C8H24InPSi2 (P-1, no. 2) by r2SCAN+rVV10 -> mean Bader charge (In) 1.15 e, mean Bader charge (Si) 2.79 e, mean Bader charge (C) -0.70 e, mean Bader charge (P) -1.60 e, mean Bader charge (H) 0.02 e
TiNb6Mn2 (C2/m, no. 12) by r²SCAN -> mean Bader basin volume (Ti) 11.9 Å³, mean Bader basin volume (Nb) 17.8 Å³, mean Bader basin volume (Mn) 16.6 Å³
TmBi2O4I (P4/mmm, no. 123), electron carriers by HSE -> Seebeck coefficient at 900 K (doping 1e+18 per cm³) -458 μV/K, Seebeck coefficient at 900 K (doping 1e+19 per cm³) -264 μV/K, Seebeck coefficient at 900 K (doping 1e+20 per cm³) -103 μV/K
Ta2V (Cmcm, no. 63) by r²SCAN -> states at the Fermi level 0.52 per eV per atom
a-HfSiO4, substitutional Sb impurity at the Si site by HSE (remark: this method failed its lab check; a learned potential made the glass) -> standard deviation over sites of the transition level above valence band (+1/0) 0.47 eV, standard deviation over sites of the transition level above valence band (0/-1) 0.69 eV, standard deviation over sites of the transition level above valence band (+1/-1) 0.53 eV
Y5CuIn4 (P4/mmm, no. 123) by r²SCAN -> field gradient Vzz (Cu) 1.73 ×10²¹ V/m², field gradient's asymmetry (Cu) 0.00, quadrupole coupling size (Cu) 9.18 MHz, highest NQR line (Cu) 4.59 MHz
PmTh2Pd (Cmcm, no. 63) by r²SCAN -> nearest neighbours (Th–Pd) 2.93 Å, nearest neighbours (Pm–Pd) 3.09 Å
ordered ZnSe0.5S0.5 (R3m, no. 160) by r²SCAN -> volume 21.1 Å³/atom
Cu7Al (Fm-3m, no. 225) by HISS -> volume 12.2 Å³/atom
sapphire (alumina), Cu interstitial complexed with a substitutional La impurity at the Al site by r²SCAN (remark: La_Al–Cu_i(+4) may not be converged) -> binding energy (positive if they attract) (La_Al(+1) + Cu_i(+3) → La_Al–Cu_i(+4)) -0.46 eV
Gd2Co3Zn14 (R-3m, no. 166) by r²SCAN -> mean Bader basin volume (Gd) 18.1 Å³, mean Bader basin volume (Co) 13.5 Å³, mean Bader basin volume (Zn) 14.8 Å³
ZrN (100) deposited on LaP (100) by r2SCAN+rVV10 -> shortest distance across 2.72 Å, interface dipole -1.30 eV